LiTlCrF6 in P-3; PBE+U; unit cell volume (Z = 2) 248.2 Å³
VCr2 in Fd-3m; vdW-DF3-opt1; unit cell volume (Z = 8) 292.7 Å³
KNbCl6 in F-43m; r2SCAN+rVV10; unit cell volume 931.2 Å³; number of formula units Z 4
Ti3Hf in P6_3/mmc; r2SCAN; unit cell volume 148.7 Å³; number of formula units Z 2
LaV2Cu2 in P3m1; r2SCAN; unit cell volume (15 atoms) 271.6 Å³; volume per atom 18.11 Å³
GeSi4 in I-4m2; SCAN; unit cell volume (20 atoms) 410.1 Å³
Ca6PdPt2 in Immm; r2SCAN; unit cell volume 507.4 Å³; number of formula units Z 2; volume per atom 28.19 Å³
Ta in Fd-3m; SevenNet-l3i5 (machine-learned potential); unit cell volume (24 atoms) 452.7 Å³
KLiAl2Cl8 in R-3; r2SCAN+rVV10; unit cell volume (hexagonal axes) 879.8 Å³; number of formula units Z 3
CdMg2Zn2O5 in C2; MACE-MPA-0 (machine-learned potential); unit cell volume 261.7 Å³; number of formula units Z 2; volume per atom 13.08 Å³
Na2ReBr6 in R-3; r2SCAN+rVV10; unit cell volume (hexagonal axes) 766.0 Å³; number of formula units Z 3
C22H14N2O2S in C2/c; r2SCAN+D4; unit cell volume (Z = 4) 1694 Å³
Zn2SnSe4 in P-42m; HSE06; unit cell volume 180.8 Å³; number of formula units Z 1
MoRuN in P4/nmm; r2SCAN; unit cell volume 68.55 Å³; number of formula units Z 2
rock-salt ScN in Fm-3m; PBE; unit cell volume (Z = 4) 92.23 Å³
NbPt3S3Se5 in P3m1; GFN1-xTB (tight binding) (remark: doubtful: this method may have relaxed the cell to another structure than the given one); unit cell volume 201.7 Å³; number of formula units Z 1